Calculated properties

With r²SCAN+U, we obtain for rhombohedral Li2BaMg6Ti6O20 in R-3 a total spin moment per formula unit of 0.00 μB.

Calculations on rhombohedral Sc4BN5 in R-3m with r2SCAN yield a magnetic moment per formula unit of 0.00 μB.